Task: estimate the GFN1-xTB (tight binding) result for Ti3SiO8 in C2/m.
Answer: unit cell volume 214.0 Å³ and number of atoms in the cell 24

Q: What does r2SCAN+rVV10 give for Hf2SSe2Te in P3m1?
A: The unit cell volume is 156.6 Å³, the number of formula units Z is 1 and the volume per atom is 26.09 Å³.